First-principles data

According to DFT-r2SCAN, a Sc_Hf-Mg_Hf pair in polar orthorhombic hafnium oxide (Pca21, no. 29) (remark: the host may rearrange around Mg_Hf–Sc_Hf(+1)) has a trap level Et − Ev (+1/0) of -0.16 eV.
At the DFT-r2SCAN level, S on O's site in alpha-quartz GeO2 (P3121) (remark: the host may rearrange around S_O(+2)) shows a trap level Et − Ev (+2/+1) of 0.24 eV.
According to PBE0, a N_O-Cl_O pair in monoclinic zirconia (P21/c, no. 14) (remark: Cl_O–N_O(+5) may not be converged) has a trap level Et − Ev (+5/+3) of 1.74 eV.
According to r²SCAN with HSE06 band edges, interstitial O in InNbO4 (P2/c) (remark: further charges may be stable) has a trap level Et − Ev (+2/+1) of 0.95 eV, a trap depth Ec − Et (+2/+1) of 3.85 eV, a trap level Et − Ev (+1/0) of 1.29 eV, a donor ionization energy (+1/0) of 3.51 eV, a trap level Et − Ev (0/-2) of 2.69 eV and a trap depth Ec − Et (0/-2) of 2.12 eV.
At the DFT-HSE06 level, the point defect W_Nb in Nb2O13Se4 (Pc, no. 7) (site 2a at 0 0.0 0) (remark: further charges may be stable) shows a trap level Et − Ev (+1/-1) of 2.83 eV and a trap depth Ec − Et (+1/-1) of 0.88 eV.
At the DFT-HSE06 level, Ce on Li's site in LiTa3O8 (C2/c) (remark: further charges may be stable) shows a trap level Et − Ev (+3/+2) of 2.36 eV and a trap depth Ec − Et (+3/+2) of 2.62 eV.
According to r²SCAN with HSE06 band edges, the point defect H_i in Au2BaO4 (I41/a, no. 88) (remark: further charges may be stable) has a trap level Et − Ev (+1/-1) of 2.10 eV and a trap depth Ec − Et (+1/-1) of 1.00 eV.
According to DFT-HSE06, Co on Ca's site in Ca4AsPO (I4mm) (site 4b at 0 0.5 0.17) has an acceptor ionization energy (0/-1) of 1.18 eV and a trap depth Ec − Et (0/-1) of 0.85 eV.
At the r²SCAN with HSE06 band edges level, the point defect N_O in Cu3POSe3 (Cm, no. 8) shows an acceptor ionization energy (0/-1) of 0.06 eV and a trap depth Ec − Et (0/-1) of 1.21 eV.
According to DFT-HSE06, F on O's site in amorphous Al2SiO5 (mean over sites) (remark: this method failed its lab check; a learned potential made the glass; HSE06 spreads holes too much in silica) has an acceptor ionization energy (0/-1) of 3.46 eV, a trap depth Ec − Et (0/-1) of 2.28 eV, a trap level Et − Ev (+1/-1) of 4.11 eV and a trap depth Ec − Et (+1/-1) of 1.63 eV.
According to r²SCAN with HSE06 band edges, Eu on Sm's site in SmBO3 (P-1) (site 2i at 0.44 0.22 0.81) (remark: 4f levels left out) has an acceptor ionization energy (0/-1) of 3.95 eV, a trap depth Ec − Et (0/-1) of 3.02 eV, a trap level Et − Ev (-1/-2) of 6.61 eV and a trap depth Ec − Et (-1/-2) of 0.36 eV.
According to DFT-HSE06, the point defect Cu_Sr in Cu2SrO2 (I41/amd, no. 141) (remark: further charges may be stable) has an acceptor ionization energy (0/-1) of 0.23 eV, a trap depth Ec − Et (0/-1) of 2.96 eV, a trap level Et − Ev (-1/-3) of 3.07 eV and a trap depth Ec − Et (-1/-3) of 0.12 eV.